Within r2SCAN meta-GGA, In4ZnBa in Cmcm is found to have an absorption of a small sphere in water (400 to 700 nm) of 12 μm²/μm³ and an absorption of a small sphere in water (700 to 1350 nm) of 3.2 μm²/μm³.
Within r2SCAN meta-GGA, Zn3Ti2Hf in P4/mmm is found to have a log moment slope with log volume of 15.0 and a hydrostatic bulk modulus of 119 GPa.
MgAgK2F6 in P4/mmm was studied in HSE06 hybrid DFT, where its calculated band gap equals 2.00 eV.
Within r2SCAN meta-GGA, PdNi8Fe2 in C2/m is found to have a net moment of 1.09 μB/atom.
CdMgO2 in R-3m was studied in DFT (PBEsol), where its volume equals 11.2 Å³/atom.
HgMgSe2 in Pmn21 was studied in r2SCAN+rVV10, where its electrons per atom (filled shells, Hg 5d) equals 10, its band centre from the valence band top (filled shells, Hg 5d) equals -6.35 eV, its electrons per atom (filled shells, Se 4p) equals 5.2 and its band centre from the valence band top (filled shells, Se 4p) equals -2.18 eV.
Hole carriers in Ca5Sb3F in I4/mcm was studied in HSE06 + spin-orbit coupling, where its highest power factor over relaxation time (300 K) equals 2.8 ×10¹⁰ W/(m K² s), its highest power factor over relaxation time (600 K) equals 9.8 ×10¹⁰ W/(m K² s) and its highest power factor over relaxation time (900 K) equals 19 ×10¹⁰ W/(m K² s).
Ca2BaSeO6 in R-3 ((0001) plane strained biaxially by -1%) was studied in r2SCAN meta-GGA, where its lowest optical phonon at the zone centre (negative if imaginary) equals 91.21 cm⁻¹, its mean electronic relative permittivity equals 3.562, its long-wavelength refractive index (mean over directions) equals 1.887 and its birefringence (extraordinary less ordinary index) equals -0.013.